With r2SCAN with HSE06 band edges, we obtain for fluorine replacing oxygen in wolframite-type indium vanadate (P2/c, #13) (Wyckoff site 4g, x = 0.29, y = 0.4, z = 0.04) (remark: further charges may be stable) a PL band width W(300 K) for hole capture by the 0 state of 0.55 eV.

With HSE06, we obtain for a zinc-on-selenium antisite in cubic zinc selenide a PL band width W(300 K) for hole capture by the +1 state of 0.41 eV.

With r2SCAN with HSE06 band edges, we obtain for nitrogen replacing oxygen in strontium zirconate (SrZrO<sub>3</sub>) (Pnma, #62) (Wyckoff position 8d at (0.21, 0.54, 0.71)) (remark: further charges may be stable) a full width at half maximum of the emission band at 300 K for electron capture at charge 0 of 0.69 eV.

With r2SCAN+rVV10 with HSE06 band edges, we obtain for a phosphorus-on-zinc antisite in Sr<sub>2</sub>ZnP<sub>2</sub> (Cmc2<sub>1</sub>, #36) (remark: further charges may be stable) a full width at half maximum of the emission band at 300 K for electron capture at charge 0 of 0.35 eV.